r2SCAN predicts that orthorhombic Zn$_5$Rh$_4$Nb (Cmmm) has a unit cell volume (20 atoms) of 277.2 Å³.

r2SCAN gives orthorhombic lithium orthoniobate (Pmn2$_1$) a cell volume (16 atoms) of 178.4 Å³.